{"formula": "ReS₄Se₂W₂", "sg": "Cm", "case": "pressure: 1 GPa", "xc": "r²SCAN+D3(BJ)", "volume per atom [Å3/atom]": 18}
{"formula": "Rh₂Sn₂Sr", "sg": "P4/nmm", "xc": "DFT (r2SCAN)", "R at λ = 450 nm [%]": 48, "R at λ = 550 nm [%]": 55, "R at λ = 633 nm [%]": 58, "R at λ = 650 nm [%]": 60}
{"formula": "Mo₄TaW₅", "sg": "P4/mmm", "case": "+1.5% (001) biaxial strain", "xc": "DFT (r2SCAN)", "remark": "doubtful", "DOS within ~0.2 eV of EF [states/eV per atom]": 0.507}
{"formula": "Sb₇SnZr₄", "sg": "Pm", "xc": "DFT (r2SCAN)", "elastic tensor component C46 [GPa]": -2.4}
{"formula": "CuFe₂PdTe₈", "sg": "C2/m", "xc": "DFT (r2SCAN)", "DOS within ~0.4 eV of EF [states/eV per atom]": 0.508, "spin polarization P close to the Fermi level [%]": -15.25, "largest on-site spin moment [μB]": 1.471}
{"formula": "Ca₂O₅Rh", "sg": "Pnma", "xc": "DFT (r2SCAN)", "magnetization M [μB per atom]": 0.0}
{"formula": "CrRh₃", "sg": "P6₃/mmc", "xc": "DFT (r2SCAN)", "⟨q_Bader⟩(Cr) [e]": 1.01, "⟨q_Bader⟩(Rh) [e]": -0.34}
{"formula": "Co₂PtY₆", "sg": "Immm", "xc": "DFT (r2SCAN)", "⟨q_Bader⟩(Y) [e]": 1.14, "⟨q_Bader⟩(Co) [e]": -1.96, "⟨q_Bader⟩(Pt) [e]": -2.94}